First-principles data

Crystal & Space group & Theory & Remark & Result \\
\hline
La3GeS2 & P-3m1, no. 164 & PBEsol & - & unit-cell volume 157.7 Å³; number of formula units Z 1 \\
Y4N2BrCl5 & Cm, no. 8 & PET-OMAD-S (machine-learned potential) & - & unit-cell volume 540.7 Å³; number of formula units Z 2 \\
Na2Au & I4/mcm & r²SCAN & - & unit-cell volume (Z = 4) 297.1 Å³ \\
PtHfS4 & P-3m1, no. 164 & r2SCAN+rVV10 & - & unit-cell volume (6 atoms) 123.7 Å³; volume per atom 20.61 Å³ \\
BaAg2PbSSe3 & Cm, no. 8 & PBEsol & - & unit-cell volume (Z = 2) 424.9 Å³ \\
Ti2MoGa & P4/mmm & r²SCAN & - & unit-cell volume 63.08 Å³; number of formula units Z 1 \\
CdHg5S2Se2Te2 & C2 & PBEsol & doubtful: it relaxed to a cell whose proportions differ from the given one's by over 8% & unit-cell volume 706.5 Å³; number of atoms in the cell 24 \\
Ge3Sn & P-4m2, no. 115 & MACE-MPA-0 (machine-learned potential) & - & unit-cell volume 104.2 Å³; number of atoms in the cell 4 \\
Zr14N19 & C2/m & r²SCAN & - & unit-cell volume 902.2 Å³; number of formula units Z 2 \\
Sr3Pd4Al4 & Immm, no. 71 & r²SCAN & - & unit-cell volume 462.7 Å³; number of atoms in the cell 22; volume per atom 21.03 Å³ \\
TaW2 & P-3m1, no. 164 & PET-OMat-S (machine-learned potential) & - & unit-cell volume (Z = 1) 50.25 Å³ \\
yavapaiite-type BaGeP2O8 & C2/m, no. 12 & MACE-MPA-0 (machine-learned potential) & - & unit-cell volume (24 atoms) 330.1 Å³ \\
MgZnB4C4 & P2/m & SevenNet-0 (machine-learned potential) & - & unit-cell volume (10 atoms) 93.81 Å³; volume per atom 9.381 Å³ \\
Ni15Ti4O24 & P-3m1, no. 164 & r²SCAN & - & unit-cell volume (43 atoms) 428.3 Å³ \\
ZnHfBi & P4/nmm, no. 129 & HSE06 & - & unit-cell volume (6 atoms) 134.9 Å³ \\
MnFe3Al4 & P4/mmm, no. 123 & LDA & - & unit-cell volume 91.03 Å³; number of formula units Z 1 \\
PtAu & P63/mmc & revTPSS & - & unit-cell volume 63.88 Å³; number of atoms in the cell 4 \\
UAsS & I4/mmm & r²SCAN & - & unit-cell volume (12 atoms) 257.1 Å³ \\
lithium orthovanadate & P63mc, no. 186 & r²SCAN & - & unit-cell volume (Z = 2) 167.2 Å³ \\
U2Co3Ge & P63/mmc, no. 194 & r²SCAN & doubtful & unit-cell volume (Z = 2) 174.4 Å³ \\
NbV5Zn2 & P-4m2, no. 115 & r²SCAN & - & unit-cell volume 114.7 Å³; number of atoms in the cell 8 \\
VRh3Ga2 & P4/mmm, no. 123 & HSE06 & - & unit-cell volume (6 atoms) 80.26 Å³ \\
TaMoN2 & R-3m, no. 166 & PET-OMat-S (machine-learned potential) & doubtful: it relaxed to a cell whose proportions differ from the given one's by over 8% & unit-cell volume (hexagonal axes, 12 atoms) 125.8 Å³ \\
Sn7MoO16 & C2, no. 5 & PBEsol & - & unit-cell volume (48 atoms) 572.6 Å³ \\
Ti10AlGa & C2/m, no. 12 & HSE06 & - & unit-cell volume (24 atoms) 400.3 Å³ \\
Co2AuCu & P4/mmm, no. 123 & EAM (force field) & doubtful: it relaxed to a cell whose proportions differ from the given one's by over 8% & unit-cell volume 50.87 Å³; number of formula units Z 1 \\
Zr2Ni6Zn & C2/m, no. 12 & r²SCAN & - & unit-cell volume 233.5 Å³; number of atoms in the cell 18 \\
DyCuS2 & Pnma, no. 62 & r²SCAN & - & unit-cell volume (16 atoms) 330.1 Å³; volume per atom 20.63 Å³ \\
CdHg3Te4 & P-4m2, no. 115 & N12 & - & unit-cell volume 281.9 Å³; number of formula units Z 1; volume per atom 35.23 Å³ \\
cadmium tetraphosphide & P41212, no. 92 & r²SCAN & - & unit-cell volume (Z = 4) 412.5 Å³ \\
Ti8RuCu2Te & P-1 & HSE06+D3 & - & unit-cell volume 360.7 Å³; number of atoms in the cell 24 \\
Ir5Zn2GaB2 & P4/mbm & r²SCAN & - & unit-cell volume (20 atoms) 253.2 Å³; volume per atom 12.66 Å³ \\